Calculated properties

CSi3 in R3m by GGA-PBE => unit cell volume (hexagonal axes) 178.0 Å³, number of atoms in the cell 12
O2V in I4/mmm by r²SCAN => unit cell volume 558.7 Å³, number of atoms in the cell 24
NbReS2Se2 in R3m by PBE+D3(BJ) => unit cell volume (hexagonal axes, Z = 3) 334.0 Å³
CdGeIn2O6 in R-3 by DFT-LDA => unit cell volume (hexagonal axes) 351.5 Å³, number of formula units Z 3
HfGeSn2O8 in Immm by GGA-PBE => unit cell volume (Z = 2) 287.3 Å³
K2AlInO4 in P2/m by vdW-DF-cx => unit cell volume (8 atoms) 103.6 Å³
AsSb in R3m by AM05 => unit cell volume (hexagonal axes, Z = 3) 150.7 Å³
Cd2SSe3Sn in P1 by GGA-PBEsol => unit cell volume (7 atoms) 188.9 Å³, volume per atom 26.99 Å³
NbVRu in Cm by r²SCAN => unit cell volume 89.52 Å³, number of formula units Z 2, volume per atom 14.92 Å³
BaGaNiZn in R3m by GGA-PBEsol => unit cell volume (hexagonal axes, Z = 3) 266.2 Å³
ordered Sn0.5Ge0.5Bi2Se4 in C2/m by GFN1-xTB (tight binding) => unit cell volume (28 atoms) 676.6 Å³
Ca2Se4Ti in Pbca by r²SCAN => unit cell volume 716.8 Å³, number of atoms in the cell 28